Task: estimate the r2SCAN result for α-cadmium phosphide (P42/nmc).
Answer: cell volume V (40 atoms) 951.2 Å³ and volume per atom 23.78 Å³

Q: What does r²SCAN+rVV10 give for Sn2O4Se (P21)?
A: The unit cell volume is 1040 Å³ and the number of formula units Z is 10.

Q: What does BEEF-vdW give for Ti4Ag3Hg (I4/mmm)?
A: The unit cell volume is 286.0 Å³, the number of formula units Z is 2 and the volume per atom is 17.87 Å³.

Q: What does HSE12s give for CaRhAl4Si2 (P4/mmm)?
A: The cell volume is 141.3 Å³ and the number of atoms in the cell is 8.

Q: What does AM05 give for Sr6SiGeO2 (Imm2)?
A: The unit-cell volume (20 atoms) is 506.1 Å³.

Q: What does r²SCAN+rVV10 give for PbHg7Cd24Se32 (P-43m)?
A: The volume of the unit cell is 1845 Å³ and the number of atoms in the cell is 64.

Task: estimate the LDA result for P-Ti3AlC.
Answer: unit cell volume 69.39 Å³ and number of formula units Z 1

Task: estimate the r²SCAN+D4 result for B4PAs2Sb (R3m).
Answer: cell volume V (hexagonal axes, Z = 3) 338.4 Å³ and volume per atom 14.10 Å³

Task: estimate the MACE-MPA-0 (machine-learned potential) result for Mo4W3Al (Pmmm).
Answer: volume of the conventional unit cell 125.8 Å³, number of atoms in the cell 8 and volume per atom 15.72 Å³

Task: estimate the PBEsol result for Nb3Mn2Ag (P4/mmm).
Answer: unit-cell volume 90.50 Å³ and number of formula units Z 1

Task: estimate the MACE-MPA-0 (machine-learned potential) result for RuCuAl4 (I422).
Answer: cell volume V (12 atoms) 184.5 Å³

Task: estimate the PBE result for Gd2In (P63/mmc).
Answer: unit cell volume (Z = 2) 175.3 Å³ and volume per atom 29.21 Å³

Q: What does HSE06 give for tin selenide (I4/m)?
A: The volume of the unit cell (16 atoms) is 552.9 Å³.

Task: estimate the HSEsol result for Cs2SrMnI2Br4 (I4/mmm).
Answer: volume of the conventional unit cell 762.6 Å³ and number of atoms in the cell 20

Q: What does PET-OMAD-S (machine-learned potential) give for Ba2CaMoO6 (I4/m)?
A: The unit cell volume is 290.6 Å³ and the number of formula units Z is 2.

Task: estimate the r2SCAN result for NiZnAs (F-43m).
Answer: unit cell volume (Z = 4) 177.0 Å³ and volume per atom 14.75 Å³

Q: What does r2SCAN give for MgCoGe (Pnma)?
A: The unit-cell volume (12 atoms) is 177.2 Å³.

Task: estimate the LAK result for NbMn2Al (Fm-3m) (remark: doubtful).
Answer: volume of the conventional unit cell (16 atoms) 256.2 Å³

Q: What does HSE06 give for ThHfO4 (P21/c)?
A: The unit-cell volume is 324.2 Å³, the number of formula units Z is 4 and the volume per atom is 13.51 Å³.

Task: estimate the r2SCAN result for gold(I) iodide (P63mc).
Answer: conventional cell volume (4 atoms) 137.7 Å³ and volume per atom 34.41 Å³

Task: estimate the PET-OMat-S (machine-learned potential) result for Ca2Cu3PdGe2P2 (C2).
Answer: unit cell volume 339.2 Å³ and number of atoms in the cell 20

Task: estimate the r2SCAN result for B2 ZrIr.
Answer: cell volume 35.72 Å³ and number of atoms in the cell 2

Q: What does LDA give for α-MnS (Fm-3m) (remark: not the ground state; doubtful)?
A: The unit cell volume is 109.2 Å³, the number of formula units Z is 4 and the volume per atom is 13.65 Å³.

Task: estimate the r2SCAN result for La3RhAl3Ge2 (P-62m).
Answer: volume of the unit cell 203.0 Å³, number of atoms in the cell 9 and volume per atom 22.56 Å³